DFT results

compound & symmetry & theory & result \\
\hline
SrCaVF6 & No. 163 & r²SCAN+U & distance to the next valence band of its spin 0.00 eV \\
Na2MnIn2O6 & No. 12 & r²SCAN+U & distance to the next valence band of its spin 0.04 eV \\
Na6MnS4 & No. 186 & r2SCAN meta-GGA & distance to the next valence band of its spin 0.00 eV \\
K3Dy3US8 & No. 166 & r²SCAN+rVV10 & distance to the next valence band of its spin 0.05 eV \\
Bi2Ga2Cr2O9 & No. 55 & r²SCAN+U & distance to the next valence band of its spin 0.00 eV \\
OsBr2F2 & No. 65 & r²SCAN+rVV10 & distance to the next valence band of its spin 0.07 eV \\
NaLi2BeF6 & C2/c & r2SCAN meta-GGA & distance to the next valence band of its spin 0.00 eV; distance to the valence top of the other spin 0.03 eV \\
V(BF4)2 & C2/c & r²SCAN+U & distance to the next valence band of its spin 0.00 eV \\
AgV2(PO4)3 & No. 167 & r²SCAN+U & distance to the next valence band of its spin 0.00 eV \\
AcWO4 & C2/c & r²SCAN+U & distance to the next valence band of its spin 2.17 eV \\
RbLiMnTe2 & No. 119 & r²SCAN+rVV10 & distance to the next valence band of its spin 0.46 eV \\
C8H5NiS5 & No. 4 & r²SCAN+rVV10 & distance to the next valence band of its spin 0.00 eV \\
Sr2W3O10 & No. 12 & r²SCAN+U & distance to the next valence band of its spin 0.67 eV \\
ScVF6 & No. 225 & r²SCAN+U & distance to the next valence band of its spin 0.01 eV \\
CuZrF6 & C2/m & r2SCAN meta-GGA & distance to the next valence band of its spin 0.85 eV \\
Ag2ReBr6 & No. 148 & r²SCAN+rVV10 & distance to the next valence band of its spin 0.04 eV \\
Na4Ac3PuS8 & No. 166 & r²SCAN+rVV10 & distance to the next valence band of its spin 0.10 eV; distance to the valence top of the other spin 1.40 eV \\
CeUCl6 & No. 174 & r²SCAN+U & distance to the next valence band of its spin 0.01 eV \\
C10H20CuN2O6 & No. 14 & r²SCAN+rVV10 & distance to the next valence band of its spin 0.00 eV; distance to the valence top of the other spin 0.14 eV \\
CsNpGeI6 & C2 & r²SCAN+rVV10 & distance to the next valence band of its spin 0.04 eV; distance to the valence top of the other spin 0.80 eV \\
Mg6FeVO8 & No. 65 & r²SCAN+U & distance to the next valence band of its spin 0.06 eV \\
VP2O7 & No. 15 & r²SCAN+U & distance to the next valence band of its spin 1.83 eV \\
MgNiPdO4 & No. 74 & r²SCAN+U & distance to the next valence band of its spin 0.31 eV \\
RaMn2O3 & No. 71 & r²SCAN+U & distance to the next valence band of its spin 0.30 eV \\